{"compound": "pyrite-type PtO2", "method": "DFT-r2SCAN", "elastic constant (C11) [GPa]": 431, "elastic constant (C12) [GPa]": 218, "elastic constant (C44) [GPa]": 183}
{"compound": "Ti4Zn2O", "space_group": "Fd-3m", "method": "DFT-r2SCAN", "elastic constant (C11) [GPa]": 287, "elastic constant (C12) [GPa]": 83.0, "elastic constant (C44) [GPa]": 57.2}
{"compound": "Sc12Mg3Zr", "space_group": "P4/mmm", "method": "DFT-r2SCAN", "elastic constant (C11) [GPa]": 76.9, "elastic constant (C12) [GPa]": 41.8, "elastic constant (C13) [GPa]": 43.1, "elastic constant (C33) [GPa]": 77.8, "elastic constant (C44) [GPa]": 47.0, "elastic constant (C66) [GPa]": 45.2}
{"compound": "Sr2Zn7Ga", "space_group": "P-4m2", "method": "DFT-r2SCAN", "elastic constant (C11) [GPa]": 101, "elastic constant (C12) [GPa]": 18.3, "elastic constant (C13) [GPa]": 47.6, "elastic constant (C33) [GPa]": 81.0, "elastic constant (C44) [GPa]": 33.3, "elastic constant (C66) [GPa]": 22.0}